First-principles data

[r2SCAN+U] CeCr(BO3)2 (R-3), T = 600 K: lattice thermal conductivity (κl) along [100] = 4.0 W/m·K, κph ∥ b = 4.0 W/m·K, lattice thermal conductivity along the c axis = 2.6 W/m·K